Calculated properties

crystal, space group, system, functional, remark, result
Ca2MgO3, "P-3m1, trigonal", Li dopant on a Ca site (Li_Ca), r²SCAN with HSE06 band edges, further charges may be stable, ε(0/1−) − E_v 1.06 eV; E_c − ε(0/1−) 4.67 eV
Rh5PdIn6, Cmmm, -, r2SCAN, -, interband part of Im ε(ω) at a photon energy of 0.5 eV 39; interband part of Im ε(ω) at a photon energy of 0.75 eV 22; interband part of Im ε(ω) at a photon energy of 1 eV 16; interband part of Im ε(ω) at a photon energy of 1.25 eV 14; interband part of Im ε(ω) at a photon energy of 1.5 eV 13; interband part of Im ε(ω) at a photon energy of 2 eV 13